Computed values

When orthorhombic AuMg₂ (Pnma, orthorhombic) is calculated with r2SCAN, the percent change in lattice parameter a per 1% change in volume is 0.74, the Δb/b (%) per 1% ΔV/V is 0.04 and the percentage change in lattice constant c for a volume change of 1% is 0.22.